At the HSE06 level, F-43m ZnS(100) on F-43m AlP(100), fit 2 shows a valence band step from the substrate to the film of -0.26 eV. At the r2SCAN+rVV10 with HSE06 band edges level, Fm-3m PbSe(100) on I4/mcm RbN3(001) shows a valence band step from the substrate to the film of 2.65 eV. According to r2SCAN+rVV10 with HSE06 band edges, tetragonal CdSiAs2(110)/cubic Ge(110) has a valence band step from the substrate to the film of -0.800 eV and a conduction band step from the substrate to the film of -0.0171 eV. According to r2SCAN+rVV10 with HSE06 band edges, hexagonal BeO(10-10)/orthorhombic P(010) has a valence band step from the substrate to the film of -4.14 eV and a conduction band step from the substrate to the film of 5.06 eV. According to r2SCAN+rVV10, tetragonal InGaSb2(100) [zincblende (110)]/chalcopyrite ZnSnSb2(110) (remark: not checked against measurements) has a valence band step from the substrate to the film of -0.02 eV and a conduction band step from the substrate to the film of -0.23 eV. According to r2SCAN+rVV10 with HSE06 band edges, hexagonal SrTa4O11(11-20)/tetragonal PtS(100) has a valence band step from the substrate to the film of -2.45 eV and a conduction band step from the substrate to the film of 0.893 eV. According to r2SCAN+rVV10 with HSE06 band edges, rhombohedral KYS2(0001)/cubic Ge(100), lattice match 2 has a valence band step from the substrate to the film of -0.551 eV and a conduction band step from the substrate to the film of 2.03 eV. At the r2SCAN+rVV10 with HSE06 band edges level, Fm-3m LiF(100) on Pnma Sr2Sn(001) shows a valence band step from the substrate to the film of -7.99 eV and a conduction band step from the substrate to the film of 3.33 eV. At the r2SCAN+rVV10 with HSE06 band edges level, orthorhombic Sb2S3(100)/trigonal CaMg2Sb2(0001) shows a valence band step from the substrate to the film of -1.55 eV and a conduction band step from the substrate to the film of -0.94 eV. At the r2SCAN+rVV10 with HSE06 band edges level, orthorhombic KAs(001)/tetragonal Sr4As2O(101) shows a valence band step from the substrate to the film of 0.27 eV and a conduction band step from the substrate to the film of -0.13 eV. At the r2SCAN+rVV10 with HSE06 band edges level, R-3m NaHF2(11-20) on P63/mmc MoSe2(0001) shows a valence band step from the substrate to the film of -4.49 eV and a conduction band step from the substrate to the film of 3.52 eV. At the r2SCAN+rVV10 with HSE06 band edges level, monoclinic SrGa4O7(100)/monoclinic Ga2O3(100) shows a valence band step from the substrate to the film of 0.793 eV and a conduction band step from the substrate to the film of 1.00 eV. At the r2SCAN+rVV10 with HSE06 band edges level, orthorhombic RuP2(010)/monoclinic As2Te3(001) shows a valence band step from the substrate to the film of -0.70 eV and a conduction band step from the substrate to the film of -0.32 eV. According to r2SCAN+rVV10, zinc-blende ZnTe(100)/tetragonal CdSnP2(100), lattice match 3 (remark: not checked against measurements) has a valence band step from the substrate to the film of 0.53 eV and a conduction band step from the substrate to the film of 1.28 eV. According to r2SCAN+rVV10 with HSE06 band edges, Pbcm CaNb2O4(100) on F-43m AlAs(110) has a valence band step from the substrate to the film of 1.14 eV and a conduction band step from the substrate to the film of 1.25 eV. According to r2SCAN+rVV10 with HSE06 band edges, Pbam Ca2SnO4(010) on I4/mmm Bi2O2Se(112) has a valence band step from the substrate to the film of -2.66 eV. According to r2SCAN+rVV10 with HSE06 band edges, rhombohedral RbErS2(0001)/orthorhombic SrZnO2(001) (remark: 4f levels left out) has a valence band step from the substrate to the film of 3.27 eV and a conduction band step from the substrate to the film of 2.58 eV. At the r2SCAN+rVV10 level, cubic InAs(110)/tetragonal CuInSe2(110) shows a valence band step from the substrate to the film of -0.12 eV. At the r2SCAN+rVV10 with HSE06 band edges level, cubic Lu2O3(110)/cubic GaSb(110) shows a valence band step from the substrate to the film of -2.61 eV and a conduction band step from the substrate to the film of 2.49 eV. At the r2SCAN+rVV10 with HSE06 band edges level, tetragonal BaSe3(100)/zinc-blende ZnTe(111)B shows a valence band step from the substrate to the film of -0.587 eV and a conduction band step from the substrate to the film of -0.764 eV. At the r2SCAN+rVV10 with HSE06 band edges level, tetragonal InPS4(100)/TiO2(100) [P4_2/mnm] shows a valence band step from the substrate to the film of 0.984 eV and a conduction band step from the substrate to the film of 1.08 eV. At the r2SCAN+rVV10 with HSE06 band edges level, cubic Lu2Ti2O7(110)/cubic HfO2(110) shows a valence band step from the substrate to the film of -0.78 eV and a conduction band step from the substrate to the film of -1.94 eV. According to r2SCAN+rVV10 with HSE06 band edges, cubic LuNiSb(110)/cubic Si(110) has a valence band step from the substrate to the film of 0.481 eV and a conduction band step from the substrate to the film of -0.291 eV. According to r2SCAN+rVV10 with HSE06 band edges, cubic AgCl(100)/orthorhombic PbCl2(001) has a valence band step from the substrate to the film of 1.47 eV and a conduction band step from the substrate to the film of -0.429 eV. According to r2SCAN+rVV10 with HSE06 band edges, hexagonal BeO(10-10)/monoclinic BiVO4(11-1) has a valence band step from the substrate to the film of -0.952 eV and a conduction band step from the substrate to the film of 5.50 eV. At the r2SCAN+rVV10 with HSE06 band edges level, eulytite-type Bi4Ge3O12(110)/rhombohedral MgTiO3(10-14) shows a valence band step from the substrate to the film of 1.34 eV and a conduction band step from the substrate to the film of 0.654 eV. At the r2SCAN+rVV10 with HSE06 band edges level, rhombohedral CaCN2(01-12)/cubic AlP(100) shows a valence band step from the substrate to the film of -1.63 eV and a conduction band step from the substrate to the film of 0.96 eV. At the r2SCAN+rVV10 with HSE06 band edges level, rhombohedral ZnTiO3(0001)/hexagonal BaAgP(0001) shows a valence band step from the substrate to the film of -4.30 eV and a conduction band step from the substrate to the film of -0.272 eV. According to r2SCAN+rVV10 with HSE06 band edges, tetragonal AlInAs2(100) [zincblende (110)]/trigonal B2O3(01-11) has a valence band step from the substrate to the film of 3.85 eV and a conduction band step from the substrate to the film of -3.27 eV. According to r2SCAN+rVV10 with HSE06 band edges, δ-ZnCl2(010)/rhombohedral NaYS2(10-14) has a valence band step from the substrate to the film of -1.56 eV and a conduction band step from the substrate to the film of 0.83 eV. According to r2SCAN+rVV10 with HSE06 band edges, rhombohedral RbHoSe2(0001)/monoclinic Sc2Si2O7(010) (remark: 4f levels left out) has a valence band step from the substrate to the film of 3.68 eV and a conduction band step from the substrate to the film of -0.14 eV. At the r2SCAN+rVV10 with HSE06 band edges level, tetragonal WO3(001)/pyroxene-type BiGaO3(001) shows a valence band step from the substrate to the film of -1.34 eV and a conduction band step from the substrate to the film of -2.62 eV.